{"formula": "monoclinic potassium ozonide", "sg": "P2_1", "xc": "MACE-MPA-0 (machine-learned potential)", "remark": "doubtful: it relaxed to a cell whose proportions differ from the given one's by over 8%", "cell volume V [Å³]": 147.3, "number of atoms in the cell": 8, "volume per atom [Å³]": 18.42}
{"formula": "2H-TaTe2", "sg": "P63/mmc", "xc": "r2SCAN+rVV10", "cell volume V (6 atoms) [Å³]": 165.6}
{"formula": "rhombohedral NiCoGe2Si2", "sg": "R-3m", "xc": "GGA-PBEsol", "cell volume V (hexagonal axes, Z = 3) [Å³]": 248.0, "volume per atom [Å³]": 13.78}
{"formula": "tetragonal Al2CuAgSe4", "sg": "I-42m", "xc": "r²SCAN", "cell volume V [Å³]": 368.1, "number of formula units Z": 2}
{"formula": "monoclinic ZrTeSe4", "sg": "P2/m", "xc": "rev-vdW-DF2", "cell volume V [Å³]": 160.9, "number of atoms in the cell": 6, "volume per atom [Å³]": 26.81}
{"formula": "Ta3Zr3VBi2", "sg": "P-62m", "xc": "HSE", "cell volume V [Å³]": 185.5, "number of formula units Z": 1}
{"formula": "Mg3Zn5O8", "sg": "Pm", "xc": "DFT-LDA", "cell volume V [Å³]": 183.3, "number of atoms in the cell": 16}
{"formula": "CsCl-type SmCd", "sg": "Pm-3m", "xc": "MACE-MPA-0 (machine-learned potential)", "cell volume V (2 atoms) [Å³]": 55.70}
{"formula": "hexagonal GdB3F12", "sg": "P6_3/m", "xc": "r²SCAN", "cell volume V (32 atoms) [Å³]": 392.3, "volume per atom [Å³]": 12.26}
{"formula": "perovskite TaSrNO2", "sg": "I4/mcm", "xc": "GGA-PBEsol", "cell volume V (Z = 4) [Å³]": 255.6, "volume per atom [Å³]": 12.78}
{"formula": "weberite-type FeMgAg2F7", "xc": "r2SCAN+U", "cell volume V (44 atoms) [Å³]": 579.0}
{"formula": "RbBi2CuTe4", "sg": "Cmcm", "xc": "r2SCAN+rVV10", "cell volume V [Å³]": 1073, "number of formula units Z": 4}
{"formula": "orthorhombic Ti2TlO4", "sg": "Immm", "xc": "r2SCAN+rVV10", "cell volume V (Z = 2) [Å³]": 200.1, "volume per atom [Å³]": 14.29}
{"formula": "cristobalite-like boron orthophosphate", "xc": "r²SCAN", "cell volume V [Å³]": 126.3, "number of formula units Z": 2}
{"formula": "monoclinic C10H18BaN2O18", "sg": "C2/m", "xc": "r2SCAN+rVV10", "cell volume V [Å³]": 876.1, "number of formula units Z": 2}
{"formula": "cubic Ni2SrBaO6", "sg": "Fm-3m", "xc": "HSE", "remark": "doubtful", "cell volume V [Å³]": 467.5, "number of atoms in the cell": 40, "volume per atom [Å³]": 11.69}
{"formula": "tetragonal NiDySb2", "sg": "P4/nmm", "xc": "r²SCAN", "cell volume V [Å³]": 176.3, "number of atoms in the cell": 8}
{"formula": "cubic Rh3ThB", "sg": "Pm-3m", "xc": "r²SCAN", "cell volume V [Å³]": 76.85, "number of atoms in the cell": 5}
{"formula": "tetragonal VCuKN2", "sg": "P-4m2", "xc": "GGA-PBEsol", "cell volume V [Å³]": 74.86, "number of formula units Z": 1}
{"formula": "Sn3Zn2S5", "sg": "I4/mmm", "xc": "DFT-LDA", "cell volume V [Å³]": 413.9, "number of atoms in the cell": 20}
{"formula": "triclinic aluminium orthovanadate", "sg": "P-1", "xc": "r2SCAN+U", "cell volume V (36 atoms) [Å³]": 424.8, "volume per atom [Å³]": 11.80}
{"formula": "tetragonal In2B2AsSb3", "sg": "P-4m2", "xc": "r2SCAN+SOC", "cell volume V [Å³]": 195.0, "number of atoms in the cell": 8}
{"formula": "monoclinic ZnLiKCl4", "sg": "P2", "xc": "r2SCANh", "cell volume V [Å³]": 184.9, "number of atoms in the cell": 7}
{"formula": "hexagonal Sr5As3Cl", "sg": "P6_3/mcm", "xc": "r2SCAN+rVV10", "cell volume V [Å³]": 515.3, "number of formula units Z": 2}
{"formula": "tetragonal MoPr2O6", "sg": "I4_1/acd", "xc": "r²SCAN", "cell volume V [Å³]": 1054, "number of formula units Z": 8, "volume per atom [Å³]": 14.64}
{"formula": "monoclinic MoWS3Se", "sg": "Cm", "xc": "HSE06+D3(BJ)", "cell volume V (12 atoms) [Å³]": 206.9, "volume per atom [Å³]": 17.24}
{"formula": "orthorhombic Mg4SO3", "sg": "Amm2", "xc": "HSE", "cell volume V [Å³]": 234.6, "number of formula units Z": 2, "volume per atom [Å³]": 14.66}
{"formula": "orthorhombic Ni2Pd3RhFe2", "sg": "Pmmm", "xc": "DFT-LDA", "cell volume V [Å³]": 99.50, "number of atoms in the cell": 8}
{"formula": "hexagonal AuAgCa2P2", "sg": "P-6m2", "xc": "GGA-PBE", "cell volume V [Å³]": 127.4, "number of atoms in the cell": 6, "volume per atom [Å³]": 21.23}
{"formula": "rhombohedral MnGe4SSe4", "sg": "R3m", "xc": "GGA-PBEsol", "remark": "not the ground state", "cell volume V (hexagonal axes) [Å³]": 617.4, "number of formula units Z": 3}
{"formula": "trigonal Si3GeC4", "sg": "P3m1", "xc": "GFN1-xTB (tight binding)", "cell volume V [Å³]": 92.28, "number of formula units Z": 1, "volume per atom [Å³]": 11.53}
{"formula": "rhombohedral Co4GeSi3", "sg": "R3", "xc": "PET-OMat-S (machine-learned potential)", "cell volume V (hexagonal axes, 24 atoms) [Å³]": 270.1}